MnInF$_{4}$ [P$\bar{1}$] / r²SCAN+U / mean electron effective mass 0.96 m_e
Cd$_{3}$Zn$_{2}$Se$_{2}$Te$_{3}$ [R3m] / PBEsol / mean electron effective mass 0.06 m_e
Pb$_{4}$CdTe$_{5}$ [I4/mmm] / BLYP (remark: doubtful: the gap is so narrow that the bands may be inverted) / mean electron effective mass 0.16 m_e
C$_{11}$H$_{12}$N$_{6}$O$_{3}$ [Cc] / r²SCAN+rVV10 / mean electron effective mass 7.10 m_e
Ca$_{4}$SbPO [I4mm] / r²SCAN / mean electron effective mass 0.31 m_e
K4SiS4 [P42/nmc] / r²SCAN+rVV10 / mean electron effective mass 0.42 m_e
YbWN3 [C2/c] / r²SCAN / mean electron effective mass 20.00 m_e
Ag2InGaSSe3 [P1] / r²SCAN+rVV10 / mean electron effective mass 0.11 m_e
C$_{16}$H$_{11}$ClO [P1], under biaxial strain of -0.5% in the (001) plane / r²SCAN+D3(BJ) (remark: doubtful) / mean electron effective mass 5.82 m_e
Hf3ZrO8 [P-4m2], -3% biaxial strain in the (001) plane, other dimensions held / vdW-DF-C09 / mean electron effective mass 1.06 m_e
SiSe$_{2}$ [P$\bar{4}$m2] / r²SCAN+rVV10 / mean electron effective mass 0.81 m_e
Y3ScO6 [R3], -1.6% uniaxial strain along [0001] / HSE06 / mean electron effective mass 0.62 m_e
Sr$_{2}$P$_{2}$S$_{6}$ [P2$_{1}$/c] / r²SCAN / mean electron effective mass 1.40 m_e
AgWCl$_{6}$ [P$\bar{1}$] / r²SCAN+U+rVV10 / mean electron effective mass 1.10 m_e
wurtzite CuH, biaxially strained by +2.4% in the (0001) plane, cell otherwise fixed / PBEsol / mean electron effective mass 0.17 m_e
BaCdF4 [Cmcm] / PBEsol / mean electron effective mass 0.53 m_e
InGaSSe [P3m1], sheet, 1 layer / HSE06+D3 / mean electron effective mass 0.21 m_e
PbB$_{2}$GeO$_{6}$ [R$\bar{3}$] / r²SCAN+rVV10 / mean electron effective mass 0.59 m_e
SrMgCdH$_{6}$ [P312] / r²SCAN / mean electron effective mass 0.48 m_e
LiScAuAl [F-43m] / r²SCAN / mean electron effective mass 0.80 m_e
C$_{4}$H$_{7}$K$_{3}$O$_{12}$P$_{2}$ [P$\bar{1}$] / r²SCAN+rVV10 / mean electron effective mass 6.70 m_e
As$_{4}$SeO$_{7}$ [P$\bar{1}$] / r²SCAN+D3(BJ) / mean electron effective mass 1.20 m_e
CdF$_{2}$·H$_{2}$O [Cmc2$_{1}$] / r²SCAN+rVV10 / mean electron effective mass 0.43 m_e
WMo$_{3}$Te$_{2}$Se$_{6}$ [P$\bar{6}$m2] / r²SCAN+rVV10 / mean electron effective mass 0.78 m_e
monoclinic RbTaO$_{3}$ / r²SCAN / mean electron effective mass 5.00 m_e
Cs3NaPt2(CN)8·3H2O [C2/c] / r²SCAN+rVV10 / mean electron effective mass 0.78 m_e
CdMn2SnCl8 [P2/m] / r²SCAN+U+rVV10 / mean electron effective mass 2.10 m_e
Hg$_{3}$ZrSe$_{2}$F$_{6}$ [P$\bar{3}$m1] / r²SCAN / mean electron effective mass 0.70 m_e
rhombohedral Bi$_{2}$Te$_{3}$ [R$\bar{3}$m], 2D sheet, 1-layer / r²SCAN+D3(BJ) / mean electron effective mass 0.11 m_e
CdAl$_{2}$O$_{4}$ [Imma], biaxially strained by +4.5% in the (001) plane, cell otherwise fixed / PBEsol / mean electron effective mass 0.26 m_e
MgMn$_{5}$Ti(PO$_{4}$)$_{6}$ [P1] / r²SCAN+U / mean electron effective mass 3.70 m_e
Pb$_{2}$CuPuO$_{8}$ [C2/m] / r²SCAN / mean electron effective mass 0.95 m_e